Calculated properties

MS2 run on Ge4TeSe3 (R3m, no. 160) finished: volume of the unit cell (hexagonal axes) = 556.9 Å³, number of formula units Z = 3
r2SCAN+U run on Cs2LiVF6 (C2/m) finished: volume of the unit cell = 344.6 Å³, number of atoms in the cell = 20